DFT results

At the PET-OMat-S (machine-learned potential) level, Mg₂Ni (Fm3̄m, No. 225) shows a volume of the conventional unit cell (Z = 4) of 228.8 Å³ and a volume per atom of 19.07 Å³.

According to ADP (force field), bcc Nb has a unit cell volume (2 atoms) of 35.45 Å³.

According to WC, B2 CoGa (Pm-3m) has a cell volume (2 atoms) of 23.27 Å³.

At the r²SCAN level, NaSiB3 (R-3m) shows a cell volume (hexagonal axes) of 353.7 Å³ and a number of formula units Z of 6.

At the r²SCAN level, Ge₃₁MoNSi₁₆Sn₁₅ (P1, No. 1) shows a conventional cell volume (Z = 1) of 1539 Å³.

At the RPBE level, rock salt NTa shows a volume of the unit cell of 87.44 Å³ and a number of formula units Z of 4.

According to PBE, HfN₂Ti (P3m1, No. 156) has a unit cell volume of 128.6 Å³, a number of formula units Z of 3 and a volume per atom of 10.71 Å³.

At the r2SCAN+rVV10 level, KP₂SbSe₆ (P2₁, No. 4) shows a unit cell volume (20 atoms) of 549.0 Å³ and a volume per atom of 27.45 Å³.

At the LDA level, ordered Mo₀.₇₅W₀.₂₅ (Pm3̄n, No. 223) shows a volume of the conventional unit cell of 123.9 Å³ and a number of atoms in the cell of 8.

According to r²SCAN, H₄Sc₃Zn (P4/mmm, No. 123) has a unit cell volume (Z = 1) of 90.96 Å³.

According to PBE+D3(BJ), ReSSe (P6̄m2, No. 187) has a conventional cell volume of 107.7 Å³, a number of atoms in the cell of 6 and a volume per atom of 17.94 Å³.

At the HSE12s level, LaRuSn (P4/nmm, No. 129) shows a cell volume V (Z = 2) of 150.7 Å³ and a volume per atom of 25.12 Å³.

According to HSE12s, C₂Nb₂Ta (C2/m, No. 12) has a unit cell volume (10 atoms) of 126.7 Å³.

According to MACE-MPA-0 (machine-learned potential), Cd₂Ni₃Pd₄PtSc₄Zn₂ (Fmm2, No. 42) has a unit cell volume (Z = 4) of 1034 Å³ and a volume per atom of 16.16 Å³.

According to PET-OMat-S (machine-learned potential), NiSbSe (Pmn21) has a unit-cell volume of 119.1 Å³, a number of atoms in the cell of 6 and a volume per atom of 19.85 Å³.

According to r2SCAN+SOC, Al₂RuW (Amm2, No. 38) has a unit-cell volume (16 atoms) of 231.9 Å³ and a volume per atom of 14.50 Å³.